DFT results

Compound	Space group	Case	Theory	Remark	Result
PBr5	P4/nmm	-	HSEsol	-	calculated band gap 0.7 eV
GaInS3	Cmc21	Mg_In center	r2SCAN+rVV10 with HSE06 band edges	further charges may be stable	transition level above valence band (+3/+1) 0.05 eV; transition level below conduction band (+3/+1) 2.72 eV; transition level above valence band (+1/0) 0.52 eV; transition level below conduction band (+1/0) 2.25 eV; transition level above valence band (0/-1) 0.61 eV; transition level below conduction band (0/-1) 2.16 eV
CrInF6(01-12) surface	R-3	outermost layer F, subsurface 2 F	r2SCAN+U	-	surface energy 0.8 J/m2
PtO4	C2/m	-	r2SCAN+rVV10	without LO-TO splitting	highest zone-center phonon frequency 1610 cm-1
In2Y2La2O	I4/mmm	-	r²SCAN	-	bulk modulus 62 GPa
ordered Ba0.25Sr0.5Ca0.25Te	P2/m	-	r2SCAN+rVV10	-	nearest neighbours (Sr–Te) 3.28 Å; nearest neighbours (Ca–Te) 3.29 Å; nearest neighbours (Ba–Te) 3.40 Å
AlAg6	R-3	-	r²SCAN	-	calculated band gap 0.0 eV
non-crystalline 59SiO2-41MgO (mol%)	-	-	r2SCAN+rVV10	a learned potential made the glass	density 2.655 g/cm³; Young's modulus 88.776 GPa; mean coordination of the cations 4.312; mean bond length 1.805 Å; formation energy -2.979 eV/atom
AlZnHgSc	F-43m	on the lattice of ScAgZnAl	PBEsol+SOC	-	density of states within about 0.2 eV of the Fermi level 0.278 states/eV per atom; mean Fermi velocity 4.632 10⁵ m/s
PbSr2BaO5	Immm	-	r²SCAN	-	electrons per atom (filled shells, O 2p) 5.2; band centre from the valence band top (filled shells, O 2p) -1.41 eV
PuSc3S4	R-3m	-	r²SCAN	-	permittivity at 633 nm (ε1) -6.3; permittivity at 633 nm (ε2) 6.2
IrNi15Fe4	P4/mmm	-	r²SCAN	-	electrons per atom (filled shells, Fe 3d) 6.6; band centre from the Fermi level (filled shells, Fe 3d) -3.81 eV; electrons per atom (filled shells, Ni 3d) 8.8; band centre from the Fermi level (filled shells, Ni 3d) -2.50 eV; electrons per atom (filled shells, Ir 5d) 8.1; band centre from the Fermi level (filled shells, Ir 5d) -3.57 eV
Pt4IrFe3	Pmma	-	r²SCAN	-	volume 14 Å³/atom
ordered Hg0.5Zn0.5SnAs2	I-4	-	HSE06, intrinsic part, bands filled at 300 K	-	spin Hall conductivity in HSE06 2 ħ/e S/cm; spin Hall conductivity in HSE06 with the spin along its own flow 1 ħ/e S/cm
In2PbBr2Cl2	C2/m	-	r2SCAN+rVV10	-	quadrupole coupling size (Cl) 10.2 MHz; highest NQR line (Cl) 5.32 MHz
In2Sr3Ge4	C2/m	-	r²SCAN	-	electrons per atom (filled shells, Ge 4p) 3.3; band centre from the Fermi level (filled shells, Ge 4p) -2.44 eV